Within r²SCAN, Al<sub>3</sub>Ca<sub>3</sub>Ge<sub>2</sub>Zn in P-62m is found to have an abs. cross section per particle volume (small sphere in water, 400–700 nm) of 13 μm²/μm³ and an abs. cross section per particle volume (small sphere in water, 700–1350 nm) of 3.2 μm²/μm³.
BaGa<sub>4</sub>Pd<sub>2</sub>Pt in R-3m was studied in r²SCAN, where its abs. cross section per particle volume (small sphere in water, 400–700 nm) equals 26 μm²/μm³ and its abs. cross section per particle volume (small sphere in water, 700–1350 nm) equals 4.9 μm²/μm³.
La3RhCu2In3 in P-62m was studied in r²SCAN, where its abs. cross section per particle volume (small sphere in water, 400–700 nm) equals 17 μm²/μm³ and its abs. cross section per particle volume (small sphere in water, 700–1350 nm) equals 6.3 μm²/μm³.
Within r²SCAN, Zr6C3O2N in C2/m is found to have an abs. cross section per particle volume (small sphere in water, 400–700 nm) of 38 μm²/μm³ and an abs. cross section per particle volume (small sphere in water, 700–1350 nm) of 4.1 μm²/μm³.
Within r²SCAN, BaCuNiSi in P-3m1 is found to have an abs. cross section per particle volume (small sphere in water, 400–700 nm) of 27 μm²/μm³ and an abs. cross section per particle volume (small sphere in water, 700–1350 nm) of 5.8 μm²/μm³.
Br<sub>7</sub>Cs<sub>3</sub>In<sub>2</sub> in I4/mmm was studied in r2SCAN+rVV10, where its abs. cross section per particle volume (small sphere in water, 400–700 nm) equals 0.58 μm²/μm³ and its abs. cross section per particle volume (small sphere in water, 700–1350 nm) equals 22 μm²/μm³.
Within r²SCAN, Rh<sub>6</sub>SbSn<sub>3</sub>Sr in P-6m2 is found to have an abs. cross section per particle volume (small sphere in water, 400–700 nm) of 18 μm²/μm³ and an abs. cross section per particle volume (small sphere in water, 700–1350 nm) of 4.9 μm²/μm³.
Within r²SCAN, AlPdPtSc in F-43m is found to have an abs. cross section per particle volume (small sphere in water, 400–700 nm) of 29 μm²/μm³ and an abs. cross section per particle volume (small sphere in water, 700–1350 nm) of 4.4 μm²/μm³.
Within r²SCAN, AsP<sub>4</sub>Y<sub>5</sub> in Immm is found to have an abs. cross section per particle volume (small sphere in water, 400–700 nm) of 12 μm²/μm³ and an abs. cross section per particle volume (small sphere in water, 700–1350 nm) of 4.0 μm²/μm³.
Mo2FeB2 in Immm was studied in r²SCAN, where its abs. cross section per particle volume (small sphere in water, 400–700 nm) equals 12 μm²/μm³ and its abs. cross section per particle volume (small sphere in water, 700–1350 nm) equals 3.4 μm²/μm³.
Cu<sub>2</sub>ScY<sub>2</sub> in P4/mbm was studied in r²SCAN, where its abs. cross section per particle volume (small sphere in water, 400–700 nm) equals 29 μm²/μm³ and its abs. cross section per particle volume (small sphere in water, 700–1350 nm) equals 5.5 μm²/μm³.
As<sub>2</sub>Sc<sub>6</sub>SeTe<sub>3</sub> in C2/m was studied in r²SCAN, where its abs. cross section per particle volume (small sphere in water, 400–700 nm) equals 14 μm²/μm³ and its abs. cross section per particle volume (small sphere in water, 700–1350 nm) equals 13 μm²/μm³.
OPtZr<sub>6</sub> in P-1 was studied in r²SCAN, where its abs. cross section per particle volume (small sphere in water, 400–700 nm) equals 14 μm²/μm³ and its abs. cross section per particle volume (small sphere in water, 700–1350 nm) equals 4.7 μm²/μm³.
Within r²SCAN, CoGaMg<sub>2</sub>Sr in P4/mmm is found to have an abs. cross section per particle volume (small sphere in water, 400–700 nm) of 15 μm²/μm³ and an abs. cross section per particle volume (small sphere in water, 700–1350 nm) of 4.7 μm²/μm³.
Within r²SCAN, CaPtZn<sub>2</sub> in Pnma is found to have an abs. cross section per particle volume (small sphere in water, 400–700 nm) of 22 μm²/μm³ and an abs. cross section per particle volume (small sphere in water, 700–1350 nm) of 5.6 μm²/μm³.
Within r²SCAN, Ti4MnFe in P4/mmm is found to have an abs. cross section per particle volume (small sphere in water, 400–700 nm) of 9.6 μm²/μm³ and an abs. cross section per particle volume (small sphere in water, 700–1350 nm) of 3.8 μm²/μm³.
CNiTi in P-62m was studied in r²SCAN, where its abs. cross section per particle volume (small sphere in water, 400–700 nm) equals 10 μm²/μm³ and its abs. cross section per particle volume (small sphere in water, 700–1350 nm) equals 4.6 μm²/μm³.
C<sub>3</sub>NSc<sub>8</sub> in R-3m was studied in r²SCAN, where its abs. cross section per particle volume (small sphere in water, 400–700 nm) equals 20 μm²/μm³ and its abs. cross section per particle volume (small sphere in water, 700–1350 nm) equals 7.6 μm²/μm³.
Nb<sub>5</sub>Rh<sub>2</sub>Ta<sub>5</sub> in C2/m was studied in r²SCAN, where its abs. cross section per particle volume (small sphere in water, 400–700 nm) equals 13 μm²/μm³ and its abs. cross section per particle volume (small sphere in water, 700–1350 nm) equals 2.8 μm²/μm³.
LiEuCo4P4 in P4/mmm was studied in r²SCAN, where its abs. cross section per particle volume (small sphere in water, 400–700 nm) equals 22 μm²/μm³ and its abs. cross section per particle volume (small sphere in water, 700–1350 nm) equals 6.5 μm²/μm³.
Within r²SCAN, ScPdCuZn in F-43m is found to have an abs. cross section per particle volume (small sphere in water, 400–700 nm) of 29 μm²/μm³ and an abs. cross section per particle volume (small sphere in water, 700–1350 nm) of 2.8 μm²/μm³.
Within r²SCAN, Hf<sub>4</sub>PtZn<sub>3</sub> in Pmm2 is found to have an abs. cross section per particle volume (small sphere in water, 400–700 nm) of 21 μm²/μm³ and an abs. cross section per particle volume (small sphere in water, 700–1350 nm) of 5.6 μm²/μm³.
Tl2F5 in C2/c was studied in r²SCAN, where its abs. cross section per particle volume (small sphere in water, 400–700 nm) equals 1.6 μm²/μm³ and its abs. cross section per particle volume (small sphere in water, 700–1350 nm) equals 45 μm²/μm³.
Mg2Ag8Sn in C2/m was studied in r²SCAN, where its abs. cross section per particle volume (small sphere in water, 400–700 nm) equals 18 μm²/μm³ and its abs. cross section per particle volume (small sphere in water, 700–1350 nm) equals 2.1 μm²/μm³.
Within r²SCAN, SrAg2Sn2 in C2/m is found to have an abs. cross section per particle volume (small sphere in water, 400–700 nm) of 17 μm²/μm³ and an abs. cross section per particle volume (small sphere in water, 700–1350 nm) of 11 μm²/μm³.
Within r²SCAN, Bi<sub>2</sub>CoZr<sub>6</sub> in P-62m is found to have an abs. cross section per particle volume (small sphere in water, 400–700 nm) of 14 μm²/μm³ and an abs. cross section per particle volume (small sphere in water, 700–1350 nm) of 4.7 μm²/μm³.
Within r²SCAN, La2Pd3Zn4In in P-4m2 is found to have an abs. cross section per particle volume (small sphere in water, 400–700 nm) of 24 μm²/μm³ and an abs. cross section per particle volume (small sphere in water, 700–1350 nm) of 4.5 μm²/μm³.
Al<sub>3</sub>CuRh<sub>2</sub>Zr<sub>3</sub> in P-62m was studied in r²SCAN, where its abs. cross section per particle volume (small sphere in water, 400–700 nm) equals 13 μm²/μm³ and its abs. cross section per particle volume (small sphere in water, 700–1350 nm) equals 3.5 μm²/μm³.
Within r²SCAN, PdSr<sub>3</sub>Zn in P2<sub>1</sub>/m is found to have an abs. cross section per particle volume (small sphere in water, 400–700 nm) of 40 μm²/μm³ and an abs. cross section per particle volume (small sphere in water, 700–1350 nm) of 9.6 μm²/μm³.
Within r²SCAN, Ca3Pt8Cu in R3m is found to have an abs. cross section per particle volume (small sphere in water, 400–700 nm) of 18 μm²/μm³ and an abs. cross section per particle volume (small sphere in water, 700–1350 nm) of 4.6 μm²/μm³.
O<sub>6</sub>RuScSr in P312 was studied in r²SCAN, where its abs. cross section per particle volume (small sphere in water, 400–700 nm) equals 26 μm²/μm³ and its abs. cross section per particle volume (small sphere in water, 700–1350 nm) equals 2.6 μm²/μm³.
Within r²SCAN, InIr<sub>4</sub>Ti<sub>3</sub> in P4/mmm is found to have an abs. cross section per particle volume (small sphere in water, 400–700 nm) of 7.9 μm²/μm³ and an abs. cross section per particle volume (small sphere in water, 700–1350 nm) of 4.0 μm²/μm³.